{"formula": "Ce₂S₂Te", "sg": "P-3m1, No. 164", "xc": "r²SCAN+rVV10 shifted to the HSE06 gap", "long-wavelength refractive index": 2.44, "optical permittivity ε_opt": 5.94, "RI at 589 nm": 2.58, "optical anisotropy Δn in the long-wavelength limit": 0.030, "Δn at 589 nm": 0.053, "direct absorption edge (α = 1 μm⁻¹) [eV]": 2.66}